First-principles data

CuNi (space group Pmmn, orthorhombic); r2SCAN; ⟨q_Bader⟩(Ni) -0.04 e; ⟨q_Bader⟩(Cu) 0.04 e
Ir3Ge4 (space group C2/m, monoclinic); r2SCAN; ⟨q_Bader⟩(Ir) -0.75 e; ⟨q_Bader⟩(Ge) 0.57 e
C12H14N4O6Zn (space group P-1, triclinic); r²SCAN+rVV10; ⟨q_Bader⟩(Zn) 1.39 e; ⟨q_Bader⟩(C) 0.67 e; ⟨q_Bader⟩(O) -1.27 e; ⟨q_Bader⟩(N) -1.29 e; ⟨q_Bader⟩(H) 0.24 e
WAlO4 (space group P2_1/c, monoclinic); r²SCAN+U; ⟨q_Bader⟩(Al) 2.59 e; ⟨q_Bader⟩(W) 2.93 e; ⟨q_Bader⟩(O) -1.38 e